DFT results

PBEsol+U run on CaMoN2 (P63/mmc) finished: volume of the unit cell (Z = 2) = 88.36 Å³
PET-MAD-S 1.6 (machine-learned potential) run on TiTa2MoSi8 (Pmm2) finished: volume of the unit cell (Z = 1) = 170.9 Å³, volume per atom = 14.24 Å³
r2SCAN run on ScNiGa2 (Cmcm) finished: volume of the unit cell (16 atoms) = 244.6 Å³
PET-MAD-S 1.6 (machine-learned potential) run on Pt3Cd3Ga2 (Pmm2) finished: volume of the unit cell = 140.7 Å³, number of formula units Z = 1, volume per atom = 17.58 Å³
HSE06 run on Al2Te4Zn (P-421m) finished: volume of the unit cell = 1742 Å³, number of formula units Z = 8
r2SCAN run on NbPd2ScSn2 (R3m) finished: volume of the unit cell (hexagonal axes) = 371.0 Å³, number of atoms in the cell = 18
TPSS run on AgCaSe2 (P4/mmm) finished: volume of the unit cell (Z = 1) = 94.75 Å³, volume per atom = 23.69 Å³
PBEsol run on Ba2Hf3O12Pb2Zr (P-4m2) finished: volume of the unit cell = 284.7 Å³, number of formula units Z = 1, volume per atom = 14.23 Å³
HSE06+D3 run on BiCs5O (Immm) finished: volume of the unit cell (14 atoms) = 568.8 Å³
r2SCAN run on OsTa2Tc (Fm-3m) finished: volume of the unit cell (Z = 4) = 254.4 Å³, volume per atom = 15.90 Å³
PBE+D4 run on Cu2O (Fm-3m) finished: volume of the unit cell = 135.6 Å³, number of atoms in the cell = 12, volume per atom = 11.30 Å³
vdW-DF3-opt2 run on FSbSe2Sr (P4/nmm) finished: volume of the unit cell (10 atoms) = 240.3 Å³
LDA run on Bi2CaO6Sn (R3) finished: volume of the unit cell (hexagonal axes, Z = 3) = 431.4 Å³
r2SCAN run on zinc-blende AlP (F-43m) finished: volume of the unit cell (Z = 4) = 164.7 Å³, volume per atom = 20.59 Å³
MACE-MPA-0 (machine-learned potential) run on ordered Zn0.25Cd0.75Te (P-43m) finished: volume of the unit cell (8 atoms) = 279.4 Å³
PBEsol run on CuGaO2 (P3m1) finished: volume of the unit cell = 47.56 Å³, number of formula units Z = 1